r²SCAN+U run on Mg2MnO6Sn (space group R3) finished: net magnetisation = 3.0 μB per formula unit